Computed values

ZrPdSi2 (space group Pmn21)
functional: DFT (PBEsol)
cell volume V: 123.2 Å³
number of atoms in the cell: 8